First-principles data

Q: What does LDA give for SnHgSe2 (Pmmn) (remark: doubtful)?
A: The absorption index k at 589 nm is 3.367.